Computed values

HSE06 gives VP2O7 (Fdd2) a computed direct band gap of 4.24 eV.
HSE06 predicts that C14H14CoN2O8 (P-1) has a computed direct band gap of 2.54 eV.
r2SCAN predicts that ZrIn2 (Pnma) has a bare conduction-electron plasma energy E_p of 3.99 eV, a minimum principal-axis bare plasma energy ħω_p,min of 3.58 eV, a lowest bulk plasmon energy of 13.27 eV, a solar absorptance of an opaque sample of 46 %, a visible light transmittance of a 10 nm film of 23 % and a hyperbolic spectral bandwidth Δ(ħω) of 0.00 eV.
r2SCAN+rVV10 gives monolayer GaSe on Cu(111) a rigid work of separation of 0.658 J m⁻², a vertical distance between the monolayer and the surface of 2.508 Å, a work function Φ of the contact of 4.962 eV and a change in E_vac after adding the 2D layer of -0.937 eV.
r2SCAN gives intermetallic KCdSn (Imm2) a density of states at the Fermi energy including spin-orbit interaction of 0.21 per eV per atom.
r2SCAN predicts that zircon-type LuVO4 has a gravimetric heat capacity (T = 300 K) of 0.385 J/g·K.
r2SCAN+U predicts that PbNi(SO4)2 (C2/m) has a volume of 13.0 Å^3/atom.
r2SCAN gives Sr2NiSi3 (Fmmm) a mean ε2 over 800–2500 nm (interband only, no Drude term) of 19.